First-principles data

At the r2SCAN+SOC level, Na2SnTeO6 (P-31c) shows a spin-splitting energy ΔE (VB) of 0.00 meV, a linear-in-k valence-band spin-splitting parameter of 0.00 eV Å, a spin splitting of the conduction band of 0.00 meV and a spin-splitting coefficient α for conduction electrons of 0.00 eV Å.
According to r2SCAN+SOC, LiSiH6I (P1) has a spin-splitting energy ΔE (VB) of 4 meV, a linear-in-k valence-band spin-splitting parameter of 0.10 eV Å and a spin splitting of the conduction band of 0.00 meV.
According to r2SCAN+SOC, elpasolite K2NaAlH6 has a spin-splitting energy ΔE (VB) of 0.00 meV, a linear-in-k valence-band spin-splitting parameter of 0.00 eV Å, a spin splitting of the conduction band of 0.00 meV and a spin-splitting coefficient α for conduction electrons of 0.00 eV Å.
At the r2SCAN+SOC level, Ba2BiScTi2O9 (Cmmm) shows a spin-splitting energy ΔE (VB) of 0.00 meV, a linear-in-k valence-band spin-splitting parameter of 0.00 eV Å, a spin splitting of the conduction band of 0.00 meV and a spin-splitting coefficient α for conduction electrons of 0.00 eV Å.